First-principles data

compound, symmetry, functional, result
Ba6AsN3, "P6_3/m, #176", r2SCAN, conventional cell volume (20 atoms) 666.8 Å³
2H-WSe2, -, SevenNet-l3i5+D3(BJ) (machine-learned potential), unit-cell volume 119.9 Å³; number of atoms in the cell 6; volume per atom 19.99 Å³
Hf3Co3Ni, "R-3, #148", PBE, cell volume V (hexagonal axes) 622.9 Å³; number of atoms in the cell 42
Sc3HfZr2Ru6, "Immm, #71", PBEsol, unit cell volume 390.6 Å³; number of atoms in the cell 24
In2GaBAs4, "Pmm2, #25", HSE06, unit-cell volume (8 atoms) 182.8 Å³
KNaTe, "P4/nmm, #129", r2SCAN+D3(BJ), volume of the conventional unit cell 203.3 Å³; number of formula units Z 2
Hf4Zr, I4/m, SevenNet-l3i5 (machine-learned potential), unit cell volume 226.9 Å³; number of formula units Z 2
SrSiO3, "P-1, #2", r2SCAN, cell volume V (Z = 6) 446.1 Å³
Mg2SnN, Pbcm, r2SCAN, cell volume V (16 atoms) 272.0 Å³
K2Zr2O5, "Pnna, #52", r2SCAN+rVV10, unit-cell volume 544.3 Å³; number of formula units Z 4
alpha-Sn, Fd-3m, r2SCAN+rVV10, cell volume 279.0 Å³; number of atoms in the cell 8
KCu2Sc3Se6, C2/m, r2SCAN, volume of the conventional unit cell (24 atoms) 573.4 Å³
Sr2BaBN3, "P4/mmm, #123", r2SCAN, unit cell volume (Z = 1) 133.8 Å³; volume per atom 19.11 Å³
Li2Mo3Ir15, Cmcm, PBEsol, unit cell volume (Z = 4) 1110 Å³
Mg2Fe2SiO7, "P-42_1m, #113", PBE+U, volume of the conventional unit cell 308.6 Å³; number of formula units Z 2
HgZnTe2, R3m, MACE-MPA-0 (machine-learned potential), unit cell volume (hexagonal axes) 799.3 Å³; number of formula units Z 6
CaSn2Ge2, "P-3m1, #164", PBEsol, volume of the conventional unit cell (5 atoms) 127.1 Å³
Cs3Cu2Cl3IBr, I-4m2, PET-MAD-S 1.6 (machine-learned potential), unit cell volume (20 atoms) 693.0 Å³
Cd7CoCr22S40, Cm, r2SCAN, conventional cell volume 2639 Å³; number of atoms in the cell 140
Sc2InS, "R-3m, #166", HSE06, unit-cell volume (hexagonal axes) 249.2 Å³; number of atoms in the cell 12; volume per atom 20.76 Å³
YAgO2, "P6_3/mmc, #194", PBEsol, unit cell volume 129.2 Å³; number of formula units Z 2
C8H8Cl2N2, "P2_1/c, #14", r2SCAN+rVV10, cell volume V 875.2 Å³; number of formula units Z 4
ScMnSi2, "Pmmn, #59", r2SCAN, unit cell volume (16 atoms) 246.1 Å³
ScYO3, "R32, #155", PBEsol, "conventional cell volume (hexagonal axes, 30 atoms) 386.6 Å³"